Computed values

Calculations on La₂Ti₃O₉ (P2₁/m, No. 11) (gap: own, wavelength: 589, thickness: 500) with r²SCAN with independent particles and r²SCANh's gap, at 589 nm yield a refractive index at 589 nm, if that lies below the direct gap of 2.38 and a birefringence at 589 nm, if that lies below the direct gap of 0.095.

With r²SCAN with independent particles and G0W0's gap, at 589 nm, we obtain for LiLuMg18Se16S4 (P3m1) (gap: G0W0, wavelength: 589, thickness: 500) a refractive index at 589 nm, if that lies below the direct gap of 2.35 and a birefringence at 589 nm, if that lies below the direct gap of 0.015.